Simulation summary

When Y₂Ir₄AlSi₃ (P4̄m2) is calculated with r2SCAN, the interband ε2 (0.5 eV) is 54, the interband ε2 (0.75 eV) is 31, the interband ε2 (1 eV) is 37, the interband ε2 (1.25 eV) is 19, the interband ε2 (1.5 eV) is 19 and the interband ε2 (2 eV) is 16. When the 237Np Mössbauer resonance in LiYNpS₄ (Imma) is calculated with r2SCAN+rVV10, the isomer shift against NpAl2 (Np) is -4 mm/s. We ran r2SCAN on Ti₄AlGeC₂ (P6̄m2) and found that its volume is 14 Å³ per atom. We ran MACE-MPA-0 (machine-learned potential) on Mo₄AlRuN₂ (P6̄m2) and found that its volume is 12 Å³ per atom. When tetragonal Sn(101)/cubic Laves phase LuIr₂(110) is calculated with r2SCAN+rVV10, the work of separation is 3.29 J/m², the shortest distance across is 2.63 Å and the contact potential is -0.383 eV. When C7H16N2O4 (P21) is calculated with r2SCAN+rVV10 shifted to the HSE06 gap, the refractive index at 589 nm (at 17° from a) is 1.54, the refractive index at 589 nm (at 38° from c) is 1.63 and the refractive index at 589 nm (along b) is 1.64. We ran r2SCAN+rVV10 on Ca2ZnBiAs (P21/m) and found that its mean on site force constant (Ca) is 61 N/m, its mean on site force constant (Zn) is 93 N/m, its mean on site force constant (Bi) is 81 N/m and its mean on site force constant (As) is 124 N/m. We ran r2SCAN on largely disordered OsTl on an amorphous HfO₂ substrate, with 7 O/nm² at the interface (remark: a learned potential made the glass) and found that its work function of the parted electrode is 4.429 eV. We ran r2SCAN on TiV₄Al₅ (P4/mmm) and found that its bulk modulus is 115 GPa. We ran r2SCAN with HSE06 band edges on a TaTe₂ contact on InGaP₂(001) (remark: this method failed its lab check) and found that its electron barrier is 1.19 eV and its hole barrier is 0.54 eV. When Si substituting for P (4-fold site) in Sr3Ag2Zn2P4 (P-3m1) (1 in 16) is calculated with vdW-DF2, the substitution energy is 1.4 eV. We ran r2SCAN+U on Cr₂UTcO₈ (Cmmm) and found that its quadrupole coupling size (Tc) is 35.6 MHz and its highest NQR line (Tc) is 5.77 MHz. When P6/mmm La10Si8O3(10-10) on I4/mmm Ca4P2O(001) is calculated with r2SCAN+rVV10 (remark: this method failed a lab check: work of separation), the work of separation is 1.32 J/m². When Cd₃AsCl₃ (Pm) is calculated with LDA, the mean electron effective mass is 0.15 electron masses. When Sc₄In₃Al (P4/mmm) is calculated with r2SCAN, the field gradient Vzz (Al) is -2.56 ×10²¹ V/m², the field gradient's asymmetry (Al) is 0.00, the quadrupole coupling size (Al) is 9.06 MHz and the highest NQR line (Al) is 2.72 MHz. We ran PBE0 on Al at the Sc position adjacent to an O-site vacancy in C-type scandium oxide (remark: at or just beyond a band edge in HSE06) and found that its transition level above valence band (-1/-2) is 6.10 eV and its transition level below conduction band (-1/-2) is 0.35 eV. When free carriers (electrons) in CuGe₂P₃ (Cc) is calculated with HSE06+SOC, the Seebeck coefficient at 600 K (doping 1e+18 per cm³) is -464 μV/K, the Seebeck coefficient at 600 K (doping 1e+19 per cm³) is -274 μV/K, the Seebeck coefficient at 600 K (doping 1e+20 per cm³) is -124 μV/K and the Seebeck coefficient at 600 K (doping 1e+21 per cm³) is -75 μV/K. We ran r2SCAN+SOC on BaAuScSe₃ (P2₁/m) (remark: The undoped crystal's own electrons and holes change the coefficient by 10 μV/K or more up to 10¹⁹ per cm³ at 600 K and up to 10²⁰ at 900 K, and the second set's often at heavier doping and lower temperature too. Those values, of which some even have their sign reversed, hang on the gap, and on giving electrons and holes the same relaxation time. r2SCAN usually makes a gap too narrow. HSE06 gives these bands a gap of 0.87 eV) and found that its undoped Seebeck coefficient with scattering by density of states (300 K) is -33 μV/K, its undoped Seebeck coefficient with scattering by density of states (600 K) is -88 μV/K and its undoped Seebeck coefficient with scattering by density of states (900 K) is -119 μV/K. When Mn₃GeI₈ (R3̄m) is calculated with r2SCAN+U+rVV10, the energy above hull is 2 meV/atom, the density is 5.03 g/cm³ and the formation energy with spin-orbit coupling is -0.694 eV/atom. When Sr2CuRhO6 (I4/m) is calculated with r2SCAN, the vibrational free energy (50 K) is 53 meV/atom, the vibrational free energy (100 K) is 51 meV/atom, the vibrational free energy (200 K) is 40 meV/atom, the vibrational free energy (298 K) is 20 meV/atom, the vibrational free energy (600 K) is -81 meV/atom and the vibrational free energy (1000 K) is -271 meV/atom. We ran r2SCAN on TlAlIrO₆ (P3̄1c) and found that its field gradient Vzz (Tl) is -4.95 ×10²¹ V/m², its field gradient's asymmetry (Tl) is 0.41, its field gradient Vzz (Al) is 0.40 ×10²¹ V/m², its field gradient's asymmetry (Al) is 0.19, its quadrupole coupling size (Al) is 1.41 MHz and its highest NQR line (Al) is 0.420 MHz. We ran r2SCAN on EuCuIn₄ (Cmcm) and found that its elastic constant (C44) is 22.9 GPa, its elastic constant (C55) is 41.4 GPa and its elastic constant (C66) is 24.4 GPa. We ran r2SCAN on orthorhombic CuTa2O6 (Pmmm) (at 300 K) and found that its frequency below which heat is carried in 100 nm grains (50%) is 79 cm-1 and its frequency below which heat is carried in 100 nm grains (90%) is 166 cm-1. We ran r2SCAN+rVV10 on Tl₂SbCl₃F₂ (P1̄) and found that its nearest neighbours (Sb–F) is 1.96 Å, its nearest neighbours (Sb–Cl) is 2.65 Å and its nearest neighbours (Tl–F) is 2.95 Å.